With DFT (r2SCAN), we obtain for the (001) surface of Pt5AgSi (space group P4/mmm) (ending in 2 Pt over Si) a work function φ of 5.56 eV.

With r2SCAN+rVV10, we obtain for ferroelectric orthorhombic HfO₂(110) on top of Te(101̄0) a work of separation of 0.58 J m-2, a minimum interfacial distance of 2.09 Å and an interfacial dipole of -0.29 eV.